DFT results

Q: What does a photodiode's simulation (drift-diffusion from r²SCAN and HSE06, with an input set by hand) give for K1 O2 Tm1 in R-3m (wavelength: 213, thickness: 1200, diameter: 40, bias: 3, gap: HSE06, bands: semilocal, hole mobility: 2.5) (remark: with an input set by hand)?
A: The photodetector bandwidth is 5.39 GHz, the QE at 213 nm is 99 %, the bandwidth × quantum efficiency is 5.31 GHz and the saturation photocurrent density is 1336.0 A/cm².

Q: What does a photodiode's simulation (drift-diffusion, with HSE06's gap and carriers and r²SCAN+rVV10's spectrum) give for Sn1 Te4 Zr1 in Cmc21?
A: The photodetector bandwidth is 21.22 GHz, the bandwidth × quantum efficiency is 20.7492 GHz, the saturation photocurrent density is 4059.9 A/cm² and the QE at 940 nm is 98 %.

Q: What does a photodiode's simulation (drift-diffusion, with HSE06's gap and carriers and r²SCAN+rVV10's spectrum) give for InSe3 in P1 (remark: for evenly absorbed light, since the calculation absorbs none)?
A: The photodetector bandwidth is 0.53 GHz and the saturation photocurrent density is 80.0 A/cm².

Task: estimate the a photodiode's simulation (drift-diffusion, with HSE06's gap and AMSET on r²SCAN's bands) result for Mg2CdTe3 in P3m1 (wavelength: 355, thickness: 2000, diameter: 80, bias: 5, gap: HSE06, bands: semilocal).
Answer: photodetector bandwidth 9.89 GHz, QE at 355 nm 100 %, bandwidth × quantum efficiency 9.89 GHz and saturation photocurrent density 519.1 A/cm²